zirconium tungstate (space group P2$_1$3, no. 198), O vacancy defect (VO), Wyckoff position 4a (0.48, 0.48, 0.48) / r2SCAN with HSE06 band edges (remark: further charges may be stable) / transition level above valence band (+2/+1) 3.32 eV / transition level below conduction band (+2/+1) 1.86 eV
La2YRhO6 (space group P21/c), N on O's site, site 4e at 0.37 0.21 0.06 / HSE06 hybrid DFT / transition level above valence band (+1/0) 0.86 eV / transition level below conduction band (+1/0) 2.77 eV / transition level above valence band (0/-1) 1.37 eV / transition level below conduction band (0/-1) 2.26 eV
CaAgBi (space group P6$_3$mc, no. 186), Ca vacancy defect (VCa) / r2SCAN+rVV10 with HSE06 band edges / transition level above valence band (0/-1) 0.00 eV / transition level below conduction band (0/-1) 0.12 eV / transition level above valence band (-1/-2) 0.02 eV / transition level below conduction band (-1/-2) 0.11 eV
Sb$_2$Te$_2$S (space group R$\bar{3}$m, no. 166), S antisite on the Sb site (SSb) / HSE06 hybrid DFT / transition level above valence band (0/-1) 0.00 eV / transition level below conduction band (0/-1) 0.46 eV
AgCuCdSiTe$_4$ (space group I$\bar{4}$, no. 82), Sr-for-Ag substitution (SrAg) / r2SCAN+rVV10 with HSE06 band edges / transition level above valence band (+1/0) 1.15 eV / transition level below conduction band (+1/0) 0.01 eV
Cu$_2$CdSiTe$_2$S$_2$ (space group Fmm2, no. 42), F-for-Te substitution (FTe) / HSE06 hybrid DFT (remark: further charges may be stable) / transition level above valence band (+1/-1) 1.09 eV / transition level below conduction band (+1/-1) 0.08 eV
monoclinic sulfur hexafluoride, F vacancy defect (VF), 4i site at (0.07, 0, 0.29) / r2SCAN+rVV10 with HSE06 band edges / transition level above valence band (+1/0) 3.19 eV / transition level below conduction band (+1/0) 6.00 eV / transition level above valence band (0/-1) 6.62 eV / transition level below conduction band (0/-1) 2.57 eV
Ba3ZnON2 (space group P4/mmm), Al on Zn's site / r2SCAN with HSE06 band edges / transition level above valence band (+1/0) 1.05 eV / transition level below conduction band (+1/0) 0.24 eV
Mg3ZnSe4 (space group P-43m), Al on Mg's site / r2SCAN+rVV10 with HSE06 band edges / transition level above valence band (+1/0) 3.20 eV / transition level below conduction band (+1/0) 0.05 eV
Pb$_6$B$_{10}$O$_{21}$ (space group P$\bar{1}$, no. 2), O vacancy defect (VO), 2i site at (0.35, 0.42, 0.2) / DD-RSH-CAM (remark: further charges may be stable) / transition level above valence band (+2/0) 4.06 eV / transition level below conduction band (+2/0) 1.46 eV
La$_6$MoO$_{12}$ (space group R$\bar{3}$, no. 148), O vacancy defect (VO), at (0.04, 0.18, 0.89), Wyckoff 18f / r2SCAN with HSE06 band edges (remark: further charges may be stable) / transition level above valence band (+2/+1) 2.52 eV / transition level below conduction band (+2/+1) 1.20 eV
t-lanthanum niobate, La self-interstitial ($\mathrm{La_{i}}$) / HSE06 hybrid DFT / transition level above valence band (+3/+2) 3.47 eV / transition level below conduction band (+3/+2) 2.31 eV
In2TeSe2 (space group I41md), interstitial H / DD-RSH-CAM / transition level above valence band (+1/-1) 1.92 eV / transition level below conduction band (+1/-1) 0.78 eV
BiSiTe$_3$ (space group P$\bar{3}$1m, no. 162), O-for-Te substitution (OTe) / r2SCAN+rVV10 with HSE06 band edges (remark: further charges may be stable) / transition level above valence band (0/-2) 0.81 eV / transition level below conduction band (0/-2) 0.37 eV
RbPt2S3 (space group R-3m), S vacancy / HSE06 hybrid DFT / transition level above valence band (+2/+1) 0.04 eV / transition level below conduction band (+2/+1) 2.13 eV / transition level above valence band (+1/0) 0.35 eV / transition level below conduction band (+1/0) 1.82 eV / transition level above valence band (0/-1) 1.92 eV / transition level below conduction band (0/-1) 0.24 eV
BaZn$_3$Sn$_4$O$_{12}$ (space group Im$\bar{3}$, no. 204), Sb-for-Sn substitution (SbSn) / HSE06 hybrid DFT / transition level above valence band (+1/0) 2.95 eV / transition level below conduction band (+1/0) 0.00 eV